Calculated properties

| formula | symmetry | functional | result |
|---|---|---|---|
| LiNbIrAl | P-43m, cubic | DFT (PBEsol) | unit-cell volume (Z = 4) 226.6 Å³ |
| KLiCeSe3 | P21/m, monoclinic | r2SCAN+rVV10 | unit-cell volume (Z = 2) 341.4 Å³ |
| CaMg3F8 | Pm-3m, cubic | MACE-MPA-0 (machine-learned potential) | unit-cell volume (Z = 1) 134.9 Å³ |
| ScSCl | Pmmn, orthorhombic | DFT (LDA) | unit-cell volume (6 atoms) 128.4 Å³; volume per atom 21.41 Å³ |
| Ca3CoC4 | C2/m, monoclinic | hybrid DFT (HSE06) | unit-cell volume 245.4 Å³; number of atoms in the cell 16 |
| ScFe6Sn6 | P6/mmm, hexagonal | DFT (r2SCAN) | unit-cell volume (Z = 1) 222.3 Å³ |
| Ni2AuSn4 | R-3m | DFT (r2SCAN) | unit-cell volume (hexagonal axes) 413.5 Å³; number of formula units Z 3 |
| antifluorite potassium selenide | Fm-3m, cubic | PBE+D3 | unit-cell volume 440.3 Å³; number of atoms in the cell 12 |
| MgTiAgIn | P4mm | SG4 | unit-cell volume (4 atoms) 74.26 Å³; volume per atom 18.56 Å³ |
| Li5PO | P4/mmm | PET-OMat-S (machine-learned potential) | unit-cell volume 78.20 Å³; number of atoms in the cell 7 |
| AlB5N3P3 | P3m1, trigonal | rev-vdW-DF2 | unit-cell volume 158.9 Å³; number of formula units Z 1 |
| B2Al3N4P | I-4m2, tetragonal | DFT (r2SCAN) | unit-cell volume (20 atoms) 195.5 Å³; volume per atom 9.777 Å³ |
| Fe3Co4Mn3 | P3m1, trigonal | MACE-MPA-0 (machine-learned potential) | unit-cell volume (10 atoms) 105.7 Å³ |
| PtNiZn2 | Pmmm, orthorhombic | DFT (PBEsol) | unit-cell volume (Z = 1) 51.11 Å³ |
| Au2ZnGa2 | P-3m1 | DFT (r2SCAN) | unit-cell volume 89.15 Å³; number of formula units Z 1 |
| NbTi3O8 | P2/m, monoclinic | GFN1-xTB (tight binding) | unit-cell volume 113.7 Å³; number of formula units Z 1 |
| CdSn2ZnO4 | Imm2, orthorhombic | DFT (PBE) | unit-cell volume 298.2 Å³; number of atoms in the cell 16 |
| 3R-molybdenum disulphide | - | r2SCAN+D4 | unit-cell volume (hexagonal axes, Z = 3) 163.1 Å³ |
| Ga3N2P | C2, monoclinic | hybrid DFT (HSE06) | unit-cell volume 333.9 Å³; number of atoms in the cell 24 |
| Ti2O3(NO3)2 | C2/m, monoclinic | r2SCAN+U+rVV10 | unit-cell volume 294.6 Å³; number of formula units Z 2 |
| Sn2BiSbSe5 | Cmc21 | PET-OMat-S (machine-learned potential) | unit-cell volume 1121 Å³; number of atoms in the cell 36 |
| Mg2AlO2(BO3) | Pbam, orthorhombic | DFT (r2SCAN) | unit-cell volume (Z = 4) 321.8 Å³ |
| LiV2HO2 | P-3m1, trigonal | DFT (r2SCAN) | unit-cell volume (Z = 1) 47.16 Å³ |
| GaBAsSb | R3m, rhombohedral | DFT (PBE) | unit-cell volume (hexagonal axes) 252.8 Å³; number of formula units Z 3 |
| discandium carbide | P-3m1, trigonal | DFT (r2SCAN) | unit-cell volume (3 atoms) 54.09 Å³; volume per atom 18.03 Å³ |
| Cd7HgSe8 | P3m1 | Stillinger-Weber (force field) | unit-cell volume 443.8 Å³; number of formula units Z 1 |
| zinc silicate | I-42m, tetragonal | rigid-ion Morse (force field) | unit-cell volume (Z = 2) 172.6 Å³; volume per atom 12.33 Å³ |
| TaVCo | P4/nbm, tetragonal | hybrid DFT (HSE06) | unit-cell volume (24 atoms) 331.3 Å³; volume per atom 13.81 Å³ |
| LaMg2In2 | I4/mmm | DFT (r2SCAN) | unit-cell volume (Z = 2) 266.5 Å³ |
| molybdenum(VI) dichloride dioxide | Pmc21, orthorhombic | rVV10 | unit-cell volume (Z = 2) 242.6 Å³ |
| AuSCl | P-1 | r2SCAN+D3(BJ) | unit-cell volume (Z = 2) 142.2 Å³ |
| ordered Cd0.25Zn0.75O | P3m1, trigonal | DFT (PBEsol) | unit-cell volume 102.8 Å³; number of atoms in the cell 8; volume per atom 12.85 Å³ |